Computed values

compound & space group & case & functional & remark & Seebeck coefficient at 900 K (doping 1e+18 per cm³) [μV/K] & Seebeck coefficient at 900 K (doping 1e+19 per cm³) [μV/K] & Seebeck coefficient at 900 K (doping 1e+20 per cm³) [μV/K] & Seebeck coefficient at 900 K (doping 1e+21 per cm³) [μV/K] \\
\hline
PtBaGe & P2$_1$3 & hole carriers & r²SCAN with spin–orbit coupling & The undoped crystal's own electrons and holes change the coefficient by 10 μV/K or more up to 10²¹ per cm³ at 300 K, up to 10²¹ at 600 K and up to 10²¹ at 900 K, and the second set's often at heavier doping and lower temperature too. Those values hang on the overlap, and on giving electrons and holes the same relaxation time. HSE06 gives these bands no gap & 16 & 16 & 16 & 19 \\